NiIr3Be2 [Cmcm, #63], element: Ni
functional: a learned potential, harmonic, at constant volume, on a structure that the potential relaxed and DFT didn't
constant-volume heat capacity CV at 298 K (MLIP, harmonic approximation): 129.0 J/(mol K)